{"formula": "Sc3Ir3Ge2B", "sg": "P-62m", "xc": "DFT-r2SCAN", "E above hull [meV per atom]": 34, "cohesion energy [eV/atom]": 6.24, "Fermi-level density of states [per eV per atom]": 0.30, "Sommerfeld parameter γ from the bare DOS at EF [mJ/(mol K²)]": 6.48, "D_calc [g/cm³]": 10.59, "DFT+SOC formation energy [eV/atom]": -0.966}